First-principles data

Compound; Symmetry; Theory; Remark; Result
Ti₂ZnAl; P4/mmm, no. 123; PET-OMat-S (machine-learned potential); -; "unit cell volume (Z = 1) 63.39 Å³; volume per atom 15.85 Å³"
TaNb₂SiB; Pmc2₁, no. 26; DFT-PBE; -; "unit cell volume (Z = 2) 143.4 Å³; volume per atom 14.34 Å³"
CaO₂; I4/mmm, no. 139; DFT-r2SCAN; -; "unit cell volume 71.94 Å³; number of formula units Z 2"
YCd₂Sc₃Te₈; R3̄m, no. 166; r2SCAN+rVV10; -; "unit cell volume (hexagonal axes) 1364 Å³; number of atoms in the cell 42; volume per atom 32.48 Å³"
Zr4I8BrCl3; Cm; HSE06+D3; -; "unit cell volume 1228 Å³; number of atoms in the cell 32"
SrTi2Nb2O6; P4/mmm; r2SCAN+U; -; "unit cell volume 134.6 Å³; number of atoms in the cell 11"
LiZrRuBi; F-43m; SCAN+rVV10; -; "unit cell volume 273.3 Å³; number of formula units Z 4; volume per atom 17.08 Å³"
VWSi₄; Cmmm, no. 65; DFT-PBEsol; -; "unit cell volume 156.7 Å³; number of formula units Z 2; volume per atom 13.06 Å³"
Nb₄C₂PS; P6̄m2, no. 187; r2SCAN+SOC; -; unit cell volume (8 atoms) 109.9 Å³
2H-WSe₂; -; GFN1-xTB (tight binding); doubtful: it relaxed to a cell whose proportions differ from the given one's by over 8%; "unit cell volume 113.1 Å³; number of atoms in the cell 6; volume per atom 18.85 Å³"
Y₂Ti₃O₉; Pnma, no. 62; DFT-r2SCAN; -; "unit cell volume (Z = 4) 656.3 Å³; volume per atom 11.72 Å³"
Pt2PbGa2; P63/mmc; BEEF-vdW; -; "unit cell volume 207.5 Å³; number of formula units Z 2"